DFT results

| Crystal | Symmetry | Theory | Result |
|---|---|---|---|
| rhombohedral SnKCl3 | No. 148 | r2SCAN+rVV10 | unit cell volume (hexagonal axes) 967.5 Å³; number of formula units Z 6; volume per atom 32.25 Å³ |
| LaCuO3 | R-3c | DFT (PBEsol) | unit cell volume (hexagonal axes, Z = 6) 338.8 Å³ |
| Pd7Sn | Fm-3m | r2SCAN meta-GGA | cell volume 495.7 Å³; number of atoms in the cell 32 |
| Ta2SiS | Amm2 | DFT (PBEsol) | cell volume V 388.9 Å³; number of atoms in the cell 24 |